| Formula | Space group | Theory | Result |
|---|---|---|---|
| CuNi2Sn | Pmmm | MACE-MPA-0 (machine-learned potential) | unit-cell volume 213.5 Å³; number of formula units Z 4 |
| Ta6Mo | C2/m | r2SCAN | unit-cell volume (14 atoms) 247.2 Å³ |
| Sc2GaAlN4 | I-4 | MACE-MPA-0 (machine-learned potential) | unit-cell volume 205.1 Å³; number of formula units Z 2; volume per atom 12.82 Å³ |
| Ga7Pd2Sc3 | Cmmm | r2SCAN | unit-cell volume 423.4 Å³; number of formula units Z 2 |
| B1 BrRb | - | PBEsol | unit-cell volume 321.1 Å³; number of formula units Z 4 |
| fcc Ir | Fm-3m | vdW-DF-cx | unit-cell volume 56.77 Å³; number of atoms in the cell 4 |
| Br10Cs4Ge3 | I4/mmm | r²SCAN+rVV10 | unit-cell volume (Z = 2) 1194 Å³ |
| Ni3PtSi6V2 | Fmm2 | PBEsol | unit-cell volume 668.7 Å³; number of formula units Z 4 |
| SrO3 | P-421m | B1WC | unit-cell volume (Z = 2) 96.54 Å³; volume per atom 12.07 Å³ |
| MgP4Si2Zn | P2_1 | SevenNet-l3i5 (machine-learned potential) | unit-cell volume (16 atoms) 326.3 Å³; volume per atom 20.39 Å³ |
| GeIr3Mg2 | R-3m | PBEsol | unit-cell volume (hexagonal axes, 18 atoms) 286.9 Å³; volume per atom 15.94 Å³ |
| As3Sc2Y | P4/mmm | PET-MAD-S 1.6 (machine-learned potential) | unit-cell volume 264.6 Å³; number of atoms in the cell 12 |